Calculated properties

CaIrIn$_{4}$ [Pmma]; PET-MAD-S 1.6 (machine-learned potential); E$_{f}$ -0.47 eV atom⁻¹
Ra$_{3}$SbO [Pm$\bar{3}$m]; r2SCAN+rVV10; E$_{f}$ -1.58 eV atom⁻¹
Sr2Li2BiSbTe6 [Pm], 1 + 1 superlattice; PET-OMAD-S (machine-learned potential); E$_{f}$ -0.85 eV atom⁻¹
HfSi [Cmcm]; PET-OMAD-S (machine-learned potential); E$_{f}$ -0.89 eV atom⁻¹ [expt.: HfSi (Pnma): formation enthalpy = -142 kJ/mol (298 K)]
Ba$_{2}$Li$_{2}$STeF$_{2}$ [P4mm]; DFT-LDA; E$_{f}$ -2.54 eV atom⁻¹
VMnFeGa [P$\bar{4}$3m]; r2SCAN meta-GGA (remark: doubtful: the cell isn't fully relaxed); E$_{f}$ -0.16 eV atom⁻¹
Sc$_{3}$Ga$_{5}$ [Pnma]; r2SCAN meta-GGA; E$_{f}$ -0.66 eV atom⁻¹
Mo$_{5}$CrN$_{6}$ [C2/m]; PET-OMat-S (machine-learned potential); E$_{f}$ -0.27 eV atom⁻¹
SrCaMnS$_{3}$ [Cmcm]; r2SCAN meta-GGA; E$_{f}$ -1.95 eV atom⁻¹
Zr3S2Te4 [R3]; r2SCAN+D3(BJ); E$_{f}$ -1.32 eV atom⁻¹
GdScO3 [Pnma]; optB88-vdW; E$_{f}$ -3.82 eV atom⁻¹
Mn$_{2}$N [Pbcn], FM; r2SCAN meta-GGA (remark: doubtful); E$_{f}$ -0.37 eV atom⁻¹
Sc$_{18}$Sn$_{4}$N$_{17}$ [P$\bar{3}$m1]; r2SCAN+rVV10; E$_{f}$ -1.99 eV atom⁻¹
ordered CuCNSe$_{0.5}$S$_{0.5}$ [Pc], superlattice period 2 + 2; PET-OMAD-S (machine-learned potential); E$_{f}$ 0.21 eV atom⁻¹
BaNi2In2 [P4/nmm]; r2SCAN meta-GGA; E$_{f}$ -0.20 eV atom⁻¹
BaNiCu [P2$_{1}$/m]; r2SCAN+rVV10; E$_{f}$ 0.06 eV atom⁻¹
CsAl2P5O16 [Pc]; r2SCAN meta-GGA; E$_{f}$ -2.63 eV atom⁻¹
FePd$_{15}$Cu$_{4}$ [P4/mmm]; r2SCAN meta-GGA; E$_{f}$ -0.08 eV atom⁻¹
Co$_{5}$Ga$_{3}$Ge$_{2}$ [Cmcm]; r2SCAN meta-GGA; E$_{f}$ -0.10 eV atom⁻¹
Ni$_{12}$AlGe$_{3}$ [P4/mmm]; r2SCAN meta-GGA; E$_{f}$ -0.29 eV atom⁻¹
Cu$_{2}$MnTiO$_{6}$ [P$\bar{3}$m1]; r2SCAN+U; E$_{f}$ -1.65 eV atom⁻¹
SrCa$_{2}$Ga [Pnma]; r2SCAN meta-GGA; E$_{f}$ -0.28 eV atom⁻¹
Sr$_{2}$NiO$_{2}$ClI [I4mm]; DFT-LDA (remark: doubtful: it includes the strain energy of another functional's geometry); E$_{f}$ -2.41 eV atom⁻¹
C$_{12}$H$_{8}$CuN$_{4}$S$_{2}$ [C2/c]; r2SCAN+rVV10; E$_{f}$ 0.06 eV atom⁻¹